DFT results

| Compound | Case | Functional | (−/+) charge transition level above the VBM [eV] | (−/+) charge transition level below the CBM [eV] |
|---|---|---|---|---|
| spodumene (LiAlSi2O6) | F on the O site, 8f site, fractional coordinates 0.13, 0.27, 0.7 | r²SCAN with HSE06 band edges | 5.95 | 1.60 |